Compound; Symmetry; Case; Theory; Remark; Result
TlGdPo2; R-3m; -; r²SCAN+rVV10; -; separation of the two highest valence bands in the VBM spin channel 0.70 eV
Zn2CdMgTe4; I-42m; tellurium vacancy defect, under the most favorable growth conditions for the defect; r²SCAN+rVV10 with HSE06 band edges; -; "formation energy at the VBM for charge state +2 0.32 eV; formation energy at the VBM for charge state +1 1.41 eV; formation energy at the VBM for charge state 0 2.04 eV; formation energy at the VBM for charge state -1 4.09 eV; formation energy at the VBM for charge state -2 5.72 eV; formation energy at the VBM for charge state -3 8.72 eV"
Mo3UY23LaO48; P1; -; r2SCAN; -; formation energy per atom -3.60 eV atom⁻¹
FeLa3Br3; P21/m; -; r²SCAN+rVV10; -; total magnetic moment per atom 0.00 μB/atom
1L-Mo0.75W0.25Te2/1L-HfS2; -; -; r²SCAN+rVV10 with HSE06 band edges; "unreliable, as it has next to no gap; this method failed a lab check: barrier for holes"; valence band offset ΔEv (positive if lower in Mo0.75W0.25Te2) -1.764 eV
orthorhombic TiTb2O5; -; -; r2SCAN; -; "root-mean-square displacement of Tb along one axis at 298 K 0.063 angstrom; root-mean-square displacement of Ti along one axis at 298 K 0.059 angstrom; root-mean-square displacement of O along one axis at 298 K 0.078 angstrom"
SnMg2N; P63/mmc; -; r2SCAN; -; total magnetic moment per atom 0.00 μB/atom
W3Te2Se2S2; P3m1; -; r²SCAN+rVV10; -; "Bader volume averaged over W sites 14.6 Å³; Bader volume averaged over Te sites 28.8 Å³; Bader volume averaged over Se sites 25.6 Å³; Bader volume averaged over S sites 22.3 Å³"